| Crystal | Space group | Functional | Result |
|---|---|---|---|
| Al2Ge2Tb | P-3m1, trigonal | PBEsol, harmonic, at constant volume | harmonic heat capacity at 298 K by PBEsol 115.5 J/(mol K) |
| Al2PAs | R3m | PET-OMAD-S (machine-learned potential) | lowest optical phonon at the zone centre (negative if imaginary) 80.83 cm⁻¹; mean linear thermal expansion coefficient at 300 K 4.108 10⁻⁶/K; mean Grüneisen parameter at 300 K 0.564; heat capacity at constant pressure at 300 K 86.08 J/(mol K); entropy at 298.15 K 98.36 J/(mol K) |
| Os2PrSi2 | I4/mmm, tetragonal | PBEsol, quasi-harmonic to first order, at constant pressure | heat capacity at constant pressure at 300 K by PBEsol 114.0 J/(mol K) |
| Al2OsRu | P4/mmm, tetragonal | PET-OMAD-S (machine-learned potential) | mean linear thermal expansion coefficient at 300 K 7.599 10⁻⁶/K; mean Grüneisen parameter at 300 K 1.812; heat capacity at constant pressure at 300 K 89.84 J/(mol K); entropy at 298.15 K 105.80 J/(mol K) |